First-principles data

r2SCAN predicts that Sr<sub>2</sub>HfSe<sub>4</sub> (I4/mmm, No. 139) has an enthalpy of formation of -1.9 eV per atom.
MS0 gives La<sub>3</sub>Ga<sub>2</sub> (I4/mmm, No. 139) an enthalpy of formation of -0.4 eV per atom.
PBEsol predicts that La<sub>2</sub>Al<sub>3</sub>LuO<sub>9</sub> (P3m1, No. 156) has an enthalpy of formation of -2.8 eV per atom.
AM05 predicts that ZrAuHg<sub>4</sub> (P6/mmm, No. 191) has an enthalpy of formation of -0.2 eV per atom.
PET-MAD-S 1.6 (machine-learned potential) gives ZnGa<sub>2</sub>GeN<sub>4</sub> (Pm, No. 6) an enthalpy of formation of -0.5 eV per atom.
r2SCAN gives Y2MgIn2 (P4/mbm) an enthalpy of formation of -0.5 eV per atom.
r2SCAN predicts that Ti<sub>3</sub>Ni<sub>4</sub>Bi<sub>4</sub> (I-42m, No. 121) has an enthalpy of formation of -0.3 eV per atom.
r2SCAN gives Pb<sub>3</sub>SnO<sub>6</sub> (R3, No. 146) an enthalpy of formation of -1.3 eV per atom.
optPBE-vdW predicts that TiPtSi (P6<sub>3</sub>mc, No. 186) has an enthalpy of formation of -0.9 eV per atom.
r2SCAN gives Hf6IrBi2 (P-62m) an enthalpy of formation of -0.4 eV per atom.
LDA gives NaBC (P6<sub>3</sub>/mmc, No. 194) (remark: doubtful: it includes the strain energy of another functional's geometry) an enthalpy of formation of -0.1 eV per atom.
r2SCAN gives Y<sub>2</sub>SnSe<sub>4</sub> (C2/m, No. 12) an enthalpy of formation of -1.6 eV per atom.